Computed values

According to HSE, rubidium carbodiimide (space group C2/m) has a calculated smallest direct gap of 4.085 eV.
At the r²SCAN+rVV10 level, C₉H₉N₃O₂S₂ (space group P1̄) shows an average QTAIM charge of C of 0.14 e, an average QTAIM charge of H of 0.12 e, an average QTAIM charge of O of -1.38 e, an average QTAIM charge of N of -1.05 e and an average QTAIM charge of S of 1.77 e.
According to HSE, FeV₂O₄ (space group I4₁/a) has an ε_inf of 5.01, an optical refractive index of 2.24, a birefringence magnitude of 0.001, a sub-gap reflectivity R of 0.146 and an electronic polarizability α_e of 10.4 Å³ per formula unit.
According to r²SCAN+U+rVV10, titanium dibromide (space group P3̄m1) has a formation energy per atom of -1.47 eV atom⁻¹. In experiments on TiBr2 (P-3m1), the formation enthalpy is -397.5 kJ/mol (298 K).
At the HSE level, wulfenite (PbMoO4) (space group I41/a) shows a calculated smallest direct gap of 3.88 eV.
At the r²SCAN level, a nearest-neighbor Zn_Si–Hᵢ pair in silicon-I shows an association energy (Zn_Si⁻ + Hᵢ⁺ → (Zn_Si–Hᵢ)⁰, isolated defects minus complex) of 1.40 eV and an association energy (Zn_Si²⁻ + Hᵢ⁺ → (Zn_Si–Hᵢ)⁻, isolated defects minus complex) of 1.73 eV.
According to HSE06+BSE, zircon scandium vanadate (-3.6% uniaxial strain along [001], other dimensions held) has a ground-state direct-exciton binding energy of 0.494 eV, a power reflection coefficient at 589 nm of 15.40 % and an index of refraction at 589 nm of 2.292.
According to r²SCAN, Ba₃La₂Ti₂Nb₂O₁₅ (space group P3̄m1) has a V_zz(La) of -7.15 ×10²¹ V/m², an asymmetry parameter of the electric field gradient at La of 0.00, an absolute value of eQV_zz/h at the lanthanum nucleus of 35.6 MHz, a maximum lanthanum nuclear quadrupole resonance (NQR) frequency of 7.63 MHz, a V_zz(Ti) of 0.77 ×10²¹ V/m² and an asymmetry parameter of the electric field gradient at Ti of 0.00.
According to PBEsol+U, BaFeF4 (space group Cmc21) has a longitudinal e_max of 0.43 C/m2, a maximum d_33 over all directions of 10.2 pC/N, a max. piezo charge constant d (shear mode) of 25.8 pC/N, an absolute value of the hydrostatic piezoelectric modulus d_h of 5.6 pC/N, a max. longitudinal piezo voltage constant g of 103 mV m/N and a max. thickness-mode k² of 2.9 %.
According to r²SCAN, La₃Th₂UN₆ (space group C2/m) has a magnitude of the spin contribution to the uranium magnetic moment in the presence of SOC of 0.67 μ_B.
According to HSE, ordered Hf₀.₅Zr₀.₅Ge (space group R3̄m) (on the lattice of HfTiGe2) has a calculated bandgap energy of 0.00 eV.
At the r²SCAN with HSE06 band edges level, the C_N defect in Zn₂SnSiN₄ (space group Pmn2₁) (site 4b at 0.22 0.82 0.89) shows a (0/−) acceptor level above the valence band of 1.26 eV and a (0/−) acceptor level below the conduction band of 1.29 eV.
According to r²SCAN+rVV10, ScPd₃(100) grown on Cu₂ZnSnSe₄(100) has a closest atomic contact across the interface of 2.42 Å and an interface dipole of -0.09 eV.
According to r²SCAN+rVV10, Ba₃Al₃Ge₂Si (space group P6̄2m) has a net spin moment of 0.00 μ_B/atom.
According to r²SCAN, a (101̄1)-oriented Sr₃Ga₂O₆ surface (space group R3̄m) (remark: may be polar) has a specific surface energy of 1.18 J/m2.
At the MACE-MPA-0 (machine-learned potential) level, Sr2PtZn3 (space group R-3m) shows a bulk modulus K of 52 GPa.
According to HSE, Cs₃Sc₂ZrTe₆ (space group C2/m) has a calculated bandgap energy of 0.00 eV.
According to LDA, niobium indium carbide (space group R3̄m) (on the lattice of Zr2InC) has a DOS within ~0.2 eV of E_F of 0.608 states/eV per atom and an average Fermi velocity of 3.812 10⁵ m/s.
According to r²SCAN, LuZn₂ (space group Imma) has an elastic modulus c44 of 50.9 GPa, an elastic modulus c55 of 67.0 GPa and an elastic modulus c66 of 47.9 GPa.
According to r²SCAN+rVV10, Dy(101̄0) grown on SrN₆(001) (remark: this method failed a lab check: work of separation) has a W_sep of 2.76 J/m2.
According to r²SCAN, Zr₅Sb₃O (space group P6₃/mcm) has a real part of the dielectric function at 633 nm of -4.3 and an imaginary part of the dielectric constant at a wavelength of 633 nm of 18.
At the HSE level, amorphous Si41Ta36Mg23 oxynitride with 7% N (remark: a learned potential made the glass) shows a calculated energy gap including band tails of 4.312 eV.
At the HSE level, the F_O defect in a-Sc₂O₃ (mean over sites, Fermi level at the valence band's top, against F2 molecules and O2 molecules) (remark: this method failed its lab check; a learned potential made the glass; the carrier often lies away from the defect) shows a defect formation enthalpy in charge state 0 of 1.11 eV and a defect formation enthalpy in charge state -1 of 6.00 eV.
At the r²SCAN level, SrNbF₆ (space group R3̄m) shows an effective density of states in the valence band at 300 K of 2.6e+21 per cm³.